Simulation summary

compound, space group, functional, remark, result
tetragonal Cd2GeSiP4, I-4, r2SCAN+SOC, -, unit cell volume 349.3 Å³; number of atoms in the cell 16
YGaAl2N4, C2/m, r2SCAN, -, volume of the conventional unit cell 163.5 Å³; number of atoms in the cell 16; volume per atom 10.22 Å³
tetragonal Li5Mn2SbP2, I4/mmm, r2SCAN+rVV10, -, volume of the unit cell (Z = 2) 330.2 Å³; volume per atom 16.51 Å³
monoclinic TlPO3 (thallium(I) metaphosphate), P21/c, HSE06, -, unit-cell volume (20 atoms) 346.9 Å³
monoclinic AgMn3O6, C2/m, r2SCAN+U, -, unit cell volume (Z = 4) 467.6 Å³
cubic ferrosoferric oxide, -, r2SCAN, -, unit-cell volume (Z = 8) 583.0 Å³
orthorhombic HfZr3Se8, Pmmm, PBE, -, volume of the conventional unit cell 283.6 Å³; number of atoms in the cell 12
Ge4S7Se, P3m1, PBE+D3(BJ), -, volume of the unit cell 236.9 Å³; number of atoms in the cell 12
orthorhombic Y2CoC, Cmcm, r2SCAN, -, volume of the unit cell 302.6 Å³; number of formula units Z 4
monoclinic Ba5Sr3Au4, Cm, PBEsol, -, unit-cell volume (24 atoms) 1069 Å³; volume per atom 44.54 Å³
K2TlGaTe4, I-42m, PBEsol, -, volume of the conventional unit cell (Z = 2) 519.4 Å³
orthorhombic VNi5, Cmmm, MEAM (force field), doubtful: it relaxed to a cell whose proportions differ from the given one's by over 8%, volume of the conventional unit cell (Z = 2) 139.7 Å³; volume per atom 11.65 Å³
tetragonal BaLa3Sb2, P4/nmm, r2SCAN+rVV10, -, volume of the conventional unit cell (Z = 2) 420.6 Å³
monoclinic V2Ta3Si4, P21/c, r2SCAN+SOC, -, cell volume V 259.6 Å³; number of formula units Z 2; volume per atom 14.42 Å³
hexagonal TaTi2N3, P-6m2, PBE, -, unit cell volume 61.61 Å³; number of atoms in the cell 6; volume per atom 10.27 Å³
tetragonal VPt, P4/mmm, PET-OMat-S (machine-learned potential), -, conventional cell volume (Z = 1) 28.52 Å³
orthorhombic MoSSe, Pnma, rVV10, -, unit cell volume 240.9 Å³; number of formula units Z 4
monoclinic IrCu2Al, P2/m, r2SCAN+SOC, -, unit cell volume (Z = 1) 51.15 Å³
Ce3ZnN, P4/mmm, PBEsol, -, unit-cell volume 101.4 Å³; number of atoms in the cell 5
tetragonal Rb2InBr5, P4/mmm, PBEsol+D3(BJ), -, unit cell volume 284.6 Å³; number of atoms in the cell 8
Li2Ba2BiSb, Imma, PBEsol, -, volume of the conventional unit cell 735.4 Å³; number of formula units Z 4
monoclinic ZrSiSe4, P21/c, r2SCAN+rVV10, -, volume of the unit cell 1876 Å³; number of atoms in the cell 72; volume per atom 26.06 Å³
monoclinic TlCl3 (thallium trichloride), C2/m, PET-OMat-S+D3(BJ) (machine-learned potential), -, unit cell volume (Z = 4) 454.1 Å³; volume per atom 28.38 Å³
K2Sn2O3, I213, PET-MAD-S 1.6 (machine-learned potential), -, volume of the unit cell (Z = 4) 582.4 Å³; volume per atom 20.80 Å³